{"formula": "C10H12N2O8S2", "sg": "P-1", "xc": "rVV10", "unit cell volume [Å³]": 349.6, "number of formula units Z": 1, "volume per atom [Å³]": 10.28}